Task: estimate the r2SCAN with spin-orbit coupling result for In2SnS (No. 122).
Answer: electronic band gap (r2SCAN meta-GGA, SOC included) 0.00 eV